Calculated properties

When In₂O₇Ti₂ (C2/m, monoclinic) is calculated with HSE, the magnetic moment is 0.00 μB per formula unit.
We ran GGA-PBEsol on Ag₃AuTi₃ (Cmmm, orthorhombic) (remark: another spin order may be lower) and found that its net magnetic moment is 0.50 μB/formula unit.
When Co₃Si₂Y (P6/mmm, hexagonal) is calculated with GGA-PBE, the net moment is 0.00 μB/formula unit.
We ran r²SCAN on LuScCo2Ni2 (Imm2) and found that its total magnetic moment is 2.21 μB/formula unit.
We ran GGA-PBE on Eu₂I₆V (R3̄, rhombohedral) and found that its net moment is 17.00 μB/formula unit.
We ran r²SCAN+D4 on CLu₂ (Fd3̄m, cubic) and found that its magnetic moment is 0.00 μB per formula unit.
When LaFeO₃ (lanthanum orthoferrite) (Imma, orthorhombic) is calculated with PBEsol+U, the magnetic moment is 0.00 μB per formula unit.
When CuSbSe (C2/m) is calculated with r²SCAN+rVV10, the total spin moment is 0.00 μB per formula unit.
When Co₅Ga₁₅In₂Y₆ (C2/m, monoclinic) is calculated with GGA-PBE (remark: another spin order may be lower), the magnetic moment is 0.78 μB per formula unit.
When FeNa₃O₃ (P1̄, triclinic) is calculated with r²SCAN, the total magnetization per formula unit is 0.00 μB.
We ran r²SCAN on LiNi₂Ti (Fm3̄m, cubic) and found that its total moment μ_tot is 0.00 μB per formula unit.
We ran GGA-PBEsol on Mo₂ReS₈Sn (P6̄m2, hexagonal) and found that its total spin moment per formula unit is 0.33 μB.
When Mg₃O₈Ta₂ (I4₁/a, tetragonal) is calculated with HSE, the total magnetic moment per formula unit is 0.00 μB.
We ran GGA-PBEsol on Br₃CsTi (P6₃/mmc, hexagonal) (remark: doubtful: the k-mesh, or the interpolation on it, may be too coarse; other calculations of this phase find no net moment) and found that its magnetic moment is 1.40 μB per formula unit.
We ran PBE+U on Cl₂CuH₄O₂ (C2/m, monoclinic) (remark: not the ground state) and found that its magnetic moment per formula unit is 1.00 μB.
We ran r²SCAN on GdGe₃₉SbSe₃₁Te₈ (P1, triclinic) (remark: the magnetic order is undecided) and found that its magnetic moment is 7.00 μB per formula unit.
When zinc-blende BeSe (F-43m) is calculated with r²SCAN+rVV10, the total moment μ_tot is 0.00 μB per formula unit.
When monoclinic strontium metaniobate is calculated with r²SCAN, the magnetic moment per formula unit is 0.00 μB.
We ran HSE on F₆MgMo (P6₃/mmc, hexagonal) (remark: another spin order may be lower) and found that its net magnetic moment is 2.0 μB/formula unit.
We ran r²SCAN on RbTaF6 (P63/mmc) and found that its net moment is 0.00 μB/formula unit.
We ran r²SCAN+rVV10 on InNbO₃ (R3̄, rhombohedral) and found that its total magnetic moment per formula unit is 0.00 μB.
When Ag₂NbO₆Sb (C2, monoclinic) is calculated with r²SCAN, the magnetic moment per formula unit is 0.00 μB.
When Au₂BeO₄ (Fddd, orthorhombic) is calculated with r²SCAN+rVV10, the magnetic moment is 0.00 μB/formula unit.
We ran GGA-PBEsol on AuCaP (P6₃/mmc, hexagonal) and found that its magnetic moment is 0.00 μB per formula unit.
When Tl3Zr2Br9 (P63/m) is calculated with rev-vdW-DF2, the magnetic moment per formula unit is 0.00 μB.
We ran r²SCAN+rVV10 on SSe₃Si₄ (Pmn2₁, orthorhombic) and found that its total spin moment is 0.00 μB per formula unit.
We ran r²SCAN+rVV10 on CsBi5S8 (C2/m) and found that its total moment μ_tot is 0.00 μB per formula unit.
We ran r²SCAN on Co₃GeNi₃Si₅ (Pmm2, orthorhombic) (remark: another spin order may be lower) and found that its net moment per formula unit is 1.69 μB.
When Ra7Ba25O32 (R-3m) is calculated with r²SCAN, the total spin moment is 0.00 μB/formula unit.
We ran GGA-PBEsol on Al₃Co₂Mn₃ (P6̄m2, hexagonal) (remark: another spin order may be lower) and found that its total spin moment is 10.36 μB per formula unit.
When Cs₄F₁₂Mn₃Zn (R3̄m, rhombohedral) is calculated with PBE+U (remark: another spin order may be lower), the magnetic moment is 5.0 μB/formula unit.
When AlB₂Ir₂Ti₂ (Cmmm, orthorhombic) is calculated with GGA-PBE, the magnetic moment is 0.00 μB/formula unit.